Calculated properties

crystal, symmetry, case, functional, result
RaLa₂Mn₂O₇, I4/mmm, -, r2SCAN meta-GGA, site-averaged Mn spin moment (incl. induced contributions) 3.99 μ_B
BiAuO₃, Pnma, for T = 600 K, r2SCAN+rVV10, median mean free path of heat carriers 15 nm; median group velocity v_g of the heat carriers 1.9 km s⁻¹; κ-weighted median phonon relaxation time 7.2 ps